Simulation summary

Task: estimate the DFT-r2SCAN result for Ga3ZnMg3Ge2 (P-62m, no. 189).
Answer: bulk modulus 65 GPa

Task: estimate the DFT-r2SCAN result for Al3PdZr2 (P6_3/mmc, no. 194).
Answer: ratio of absorption cross-section to particle volume for a small sphere suspended in water at wavelengths of 400 to 700 nm 17 μm²/μm³ and ratio of absorption cross-section to particle volume for a small sphere suspended in water at wavelengths of 700 to 1350 nm 5.7 μm²/μm³

Q: What does r2SCAN+rVV10 give for Sr4TeSe3 (P2/c, no. 13)?
A: The 44 component of the elastic stiffness tensor in Voigt notation is 36.8 GPa, the 55 component of the elastic stiffness tensor in Voigt notation is 36.9 GPa, the 66 component of the elastic stiffness tensor in Voigt notation is 29.0 GPa, the 15 component of the elastic stiffness tensor in Voigt notation is -11.5 GPa, the 25 component of the elastic stiffness tensor in Voigt notation is 11.3 GPa and the 35 component of the elastic stiffness tensor in Voigt notation is 0.1 GPa.

Q: What does BEEF-vdW give for Pd3Ag13 (Amm2)?
A: The electronic density of states near the Fermi level (within about 0.4 eV) is 0.257 states/eV per atom.

Q: What does DFT-r2SCAN give for Hg2As3P (Pc, no. 7)?
A: The total magnetic moment per atom is 0.00 μ_B/atom.

Q: What does r2SCAN+rVV10 with HSE06 band edges give for cubic YSb(100)/cubic PbS(100) (remark: this method failed a lab check: a barrier's change between two metals on one substrate)?
A: The barrier height Φ_Bp is 0.920 eV.

Task: estimate the DFT-r2SCAN result for SnPt6Ba2P (C2/m, no. 12).
Answer: atomic volume 22.2 A^3/atom

Task: estimate the DFT-r2SCAN result for LaMn2B6 (Immm).
Answer: atomic volume 9.7 A^3/atom

Q: What does r2SCAN+U+rVV10 give for TlYFeCl6 (C2)?
A: The valence-band effective DOS at 300 K is 7.3e+20 cm^-3, the VB1–VB2 splitting in the spin channel of the VBM is 0.36 eV and the energy offset to the valence-band maximum of the other spin channel is 0.24 eV.

Q: What does DFT-r2SCAN give for Mo3U2Ge4 (P2_1/c, no. 14)?
A: The theoretical energy gap is 0.00 eV.

Q: What does DFT-r2SCAN give for Al3Li4Ge3O12Br sodalite(110) surface (top layer a half layer of AlGe, then 2 O)?
A: The surface energy σ is 1.74 J/m^2.

Q: What does r2SCAN+rVV10 with HSE06 band edges give for c-BN(110) grown on zinc-blende AlSb(110)?
A: The VBO (film − the substrate) is -2.53 eV and the CBO (film − the substrate) is 1.71 eV.

Q: What does DFT-r2SCAN give for BaRh2SnGe (I4mm)?
A: The electric field gradient V_zz at Sn is 1.81 ×10²¹ V/m², the EFG asymmetry parameter η at the Sn site is 0.00, the electric field gradient V_zz at Ge is 7.58 ×10²¹ V/m², the EFG asymmetry parameter η at the Ge site is 0.00, the magnitude of the Ge quadrupole coupling constant is 35.9 MHz and the highest nuclear quadrupole resonance frequency of germanium is 5.99 MHz.

Task: estimate the r2SCAN+U result for Ti2NiMgO6 (R3, no. 146).
Answer: hull distance 0.0 meV/atom and density 4.48 g/cm³

Q: What does r2SCAN+rVV10 give for BAsO3 (P2_1/c, no. 14)?
A: The theoretical monolayer band gap is 5.13 eV.

Q: What does DFT-r2SCAN give for ZrTiTa2V4Ge4 (Pmm2) (2 + 2 superlattice)?
A: The density is 8.883 g/cm³, the ⟨d_NN⟩ is 2.584 Å, the lattice parameter a is 3.661 Å, the b lattice parameter is 14.23 Å, the unit-cell parameter c is 7.142 Å and the average distance d_avg from Ti to the 5 nearest atoms is 2.631 Å.

Task: estimate the r2SCAN with spin–orbit coupling result for Ge2TeS2 (Cc, no. 9).
Answer: thermoelectric power of the undoped crystal along its lowest-resistivity direction at 900 K -120 uV/K, intrinsic Seebeck coefficient along the second most conductive axis at 900 K 251 uV/K and intrinsic thermopower along the third most conductive direction at 900 K -342 uV/K

Task: estimate the r2SCAN+rVV10 result for C12H8Br2O2S (C2/c).
Answer: electric field gradient V_zz at O 11.9 ×10²¹ V/m², EFG asymmetry parameter η at the O site 0.22, magnitude of the O quadrupole coupling constant 7.36 MHz, highest nuclear quadrupole resonance frequency of oxygen 2.19 MHz, electric field gradient V_zz at S -0.83 ×10²¹ V/m² and EFG asymmetry parameter η at the S site 0.97

Task: estimate the r2SCAN with HSE06 band edges result for a K atom occupying a Ba lattice site in pseudowollastonite-type BaGeO3 (C2/c, no. 15) (Wyckoff position 4c at (0.25, 0.25, 0)) (remark: further charges may be stable).
Answer: photoluminescence linewidth at 300 K for recombination of a conduction-band electron with the defect in charge state 0 0.70 eV

Task: estimate the DFT-r2SCAN result for Zr2C (P-3m1, no. 164) (remark: without LO-TO splitting).
Answer: highest optical phonon frequency at Γ 541 cm^-1

Q: What does DFT-HSE06 give for a defect pair of a B atom occupying an Al lattice site and a S atom occupying a N lattice site in AlN?
A: The net spin moment at charge +1 is 0 Bohr magnetons and the net spin moment at charge -1 is 0 Bohr magnetons.

Task: estimate the DFT-r2SCAN result for diffusion of interstitial Sn in AlAs (q = 0).
Answer: ΔE_m for 3D migration 0.82 eV

Q: What does DFT-r2SCAN give for BiYO4 (C2/c, no. 15)?
A: The average longitudinal optical (LO) phonon energy is 55 meV.

Q: What does GAM give for KClF2 (P6_3/mmc, no. 194)?
A: The atomic volume is 23.4 A^3/atom.